| compound | symmetry | method | result |
|---|---|---|---|
| Ag3In | No. 194 | DFT-r2SCAN | nearest neighbours (Ag–Ag) 2.94 Å; nearest neighbours (Ag–In) 2.96 Å |
| Mg5PdZn4 | P4/mmm | DFT-r2SCAN | nearest neighbours (Mg–Pd) 2.73 Å; nearest neighbours (Mg–Zn) 2.81 Å |
| Y4InSe3 | I4/mmm | r2SCAN+rVV10 | nearest neighbours (Y–Se) 2.90 Å; nearest neighbours (Y–In) 2.93 Å |
| ScTa2C3 | No. 71 | DFT-r2SCAN | nearest neighbours (Ta–C) 2.23 Å; nearest neighbours (Sc–C) 2.24 Å |
| Cs6AgBr5 | No. 12 | r2SCAN+rVV10 | nearest neighbours (Cs–Br) 3.58 Å; nearest neighbours (Cs–Ag) 3.68 Å |
| KBiZn4O7 | No. 186 | DFT-r2SCAN | nearest neighbours (Zn–O) 1.93 Å; nearest neighbours (Bi–O) 2.13 Å; nearest neighbours (K–O) 3.11 Å |
| FrZnAmSe3 | No. 63 | r2SCAN+rVV10 | nearest neighbours (Zn–Se) 2.43 Å; nearest neighbours (Am–Se) 2.91 Å; nearest neighbours (Fr–Se) 3.66 Å |
| aluminum oxide (Al2O3) | No. 58 | DFT-r2SCAN | nearest neighbours (Al–O) 1.67 Å |
| Rb3K3ZnF8 | No. 166 | DFT-r2SCAN | nearest neighbours (Zn–F) 2.08 Å; nearest neighbours (K–F) 2.61 Å; nearest neighbours (Rb–F) 2.74 Å |
| Sr2YBiCu2O7 | No. 46 | DFT-r2SCAN | nearest neighbours (Cu–O) 1.90 Å; nearest neighbours (Bi–O) 2.17 Å; nearest neighbours (Y–O) 2.39 Å; nearest neighbours (Sr–O) 2.65 Å |
| YbPtZn | No. 62 | DFT-r2SCAN | nearest neighbours (Pt–Zn) 2.60 Å; nearest neighbours (Yb–Pt) 2.93 Å |
| Ta3Ru5 | Pbam | DFT-r2SCAN | nearest neighbours (Ta–Ru) 2.57 Å |
| La3InO3 | No. 12 | DFT-r2SCAN | nearest neighbours (La–O) 2.30 Å; nearest neighbours (In–In) 3.25 Å |
| Ba2Au6AlSi | No. 71 | DFT-r2SCAN | nearest neighbours (Au–Si) 2.47 Å; nearest neighbours (Au–Al) 2.53 Å; nearest neighbours (Ba–Au) 3.46 Å |
| BaSc2P2 | No. 164 | r2SCAN+rVV10 | nearest neighbours (Sc–P) 2.62 Å; nearest neighbours (Ba–P) 3.33 Å |
| Cs2BaCu2F7 | No. 139 | DFT-r2SCAN | nearest neighbours (Cu–F) 1.98 Å; nearest neighbours (Ba–F) 2.78 Å; nearest neighbours (Cs–F) 3.04 Å |
| Ba5In5Sn | No. 187 | DFT-r2SCAN | nearest neighbours (In–In) 2.98 Å; nearest neighbours (Ba–In) 3.50 Å; nearest neighbours (Ba–Sn) 3.65 Å |
| NbV5Mo6 | No. 71 | DFT-r2SCAN | nearest neighbours (V–Mo) 2.61 Å; nearest neighbours (Nb–Mo) 2.69 Å |
| CaCu3Se3 | No. 148 | DFT-r2SCAN | nearest neighbours (Cu–Se) 2.42 Å; nearest neighbours (Ca–Se) 2.93 Å |
| Lu3GaSe2 | No. 71 | DFT-r2SCAN | nearest neighbours (Lu–Ga) 2.79 Å; nearest neighbours (Lu–Se) 2.84 Å |
| NbV2Mo2 | No. 166 | DFT-r2SCAN | nearest neighbours (V–Mo) 2.64 Å; nearest neighbours (Nb–Mo) 2.70 Å |
| Sr6Pd2Zn | P-31m | DFT-r2SCAN | nearest neighbours (Sr–Pd) 3.04 Å; nearest neighbours (Sr–Zn) 3.24 Å |
| Fr2Ti2O5 | No. 12 | r2SCAN+U | nearest neighbours (Ti–O) 1.72 Å; nearest neighbours (Fr–O) 3.13 Å |
| Ba2MgAg4Ga3 | No. 115 | DFT-r2SCAN | nearest neighbours (Ag–Ga) 2.67 Å; nearest neighbours (Mg–Ag) 2.77 Å; nearest neighbours (Ba–Ag) 3.55 Å |
| Ti6Sb2P | P-62m | DFT-r2SCAN | nearest neighbours (Ti–P) 2.46 Å; nearest neighbours (Ti–Sb) 2.77 Å |
| SnTa3S6 | No. 193 | DFT-r2SCAN | nearest neighbours (Ta–S) 2.47 Å; nearest neighbours (Sn–S) 2.86 Å |
| CsPO2S | No. 2 | r2SCAN+rVV10 | nearest neighbours (P–O) 1.48 Å; nearest neighbours (P–S) 1.96 Å; nearest neighbours (Cs–O) 2.93 Å |
| C18H14Cl4CuN4O10 | No. 2 | r2SCAN+rVV10 | nearest neighbours (Cu–O) 1.93 Å |
| Na4Y3NpS8 | No. 166 | DFT-r2SCAN | nearest neighbours (Y–S) 2.75 Å; nearest neighbours (Np–S) 2.80 Å; nearest neighbours (Na–S) 2.89 Å |
| La2Pt3Al9 | No. 15 | DFT-r2SCAN | nearest neighbours (Pt–Al) 2.62 Å; nearest neighbours (La–Al) 3.07 Å |
| MnIrGe2 | No. 12 | DFT-r2SCAN | nearest neighbours (Mn–Ge) 2.48 Å; nearest neighbours (Ir–Ge) 2.55 Å |
| Sc3Ru2Ge | No. 123 | DFT-r2SCAN | nearest neighbours (Sc–Ru) 2.74 Å; nearest neighbours (Sc–Ge) 2.86 Å |